Simulation summary

Crystal & Symmetry & Case & Theory & Result \\
\hline
NiMn$_{2}$Se$_{4}$ & Fd-3m, No. 227 & - & DFT-r2SCAN & density of states at the Fermi energy 0.48 per eV per atom \\
chalcopyrite CdGeAs2 & I-42d & holes & HSE06 + spin-orbit coupling & Seebeck coefficient at 600 K and a carrier concentration of 1e+18 cm⁻³ 481 μV/K; Seebeck coefficient at 600 K and a carrier concentration of 1e+19 cm⁻³ 299 μV/K; Seebeck coefficient at 600 K and a carrier concentration of 1e+20 cm⁻³ 158 μV/K; Seebeck coefficient at 600 K and a carrier concentration of 1e+21 cm⁻³ 70 μV/K \\
SnGe$_{2}$O$_{6}$ & C2/c, No. 15 & - & a photovoltaic cell's simulation (drift-diffusion, with HSE06's gap and AMSET on r2SCAN's bands) & PCE under a 405 nm laser 0.00 % \\
Ti$_{2}$Ta$_{2}$C$_{3}$ & C2/m, No. 12 & - & DFT-r2SCAN & cell volume per atom 12 Å³ per atom \\
Sc$_{5}$Sb$_{4}$Te & I4/m, No. 87 & - & r2SCAN+rVV10 & root mean square atomic displacement (Sc, ∥ c, 298 K) 0.093 Å; u$_{rms}$,⊥c(Sc, 298 K) 0.095 Å; root mean square atomic displacement (Sb, ∥ c, 298 K) 0.083 Å; u$_{rms}$,⊥c(Sb, 298 K) 0.084 Å; root mean square atomic displacement (Te, ∥ c, 298 K) 0.083 Å; u$_{rms}$,⊥c(Te, 298 K) 0.087 Å \\
Ag$_{5}$Br$_{4}$Cl$_{2}$ & C2/m, No. 12 & - & r2SCAN+rVV10 & ε$_{1}$ at 633 nm 3.3; optical dielectric constant (imaginary part, 633 nm) 0.30 \\
Sr2Cu7Al12 & P-3 & - & DFT-r2SCAN & unscreened Drude plasma energy 4.53 eV; minimum unscreened plasma energy over polarizations 3.99 eV; position of the lowest plasmon resonance 14.10 eV; Q$_{LSP}$ (−ε′/ε″) at 633 nm 0.35; opaque-surface solar absorptance α$_{sol}$ 31 %; visible light transmittance of a 10 nm film 18 % \\
AuTiS$_{2}$ & R-3m, No. 166 & - & DFT-r2SCAN & L* 65; redness (a*) -5; color parameter b* 11; C* (CIELAB color) 12 \\
C15 UAl$_{2}$ & - & - & DFT-r2SCAN & L* 81; redness (a*) 0.00; color parameter b* 0.00; C* (CIELAB color) 0.00 \\
C$_{5}$H$_{8}$N$_{2}$O & P-1, No. 2 & - & r2SCAN+rVV10 & elastic constant C$_{44}$ 12.8 GPa; elastic constant C$_{55}$ 11.2 GPa; elastic constant C$_{66}$ 8.5 GPa; elastic constant C$_{14}$ 2.0 GPa; elastic constant C$_{15}$ 7.3 GPa; elastic constant C$_{16}$ 3.5 GPa \\
ZnPo & F-43m & at 300 K & r2SCAN+rVV10 & Λ$_{median}$ of heat-carrying phonons 230 nm; median phonon group velocity (heat-carrying modes) 1.6 km s⁻¹; median phonon lifetime (heat-carrying modes) 150 ps \\
Sc$_{4}$Co$_{2}$CuGa & R-3m, No. 166 & - & DFT-r2SCAN & gallium 4s occupation number per atom 1.3; normalized first moment of the occupied Ga 4s projected density of states about E$_{F}$ -6.68 eV; gallium 4p occupation number per atom 2.9; normalized first moment of the occupied Ga 4p projected density of states about E$_{F}$ -2.21 eV \\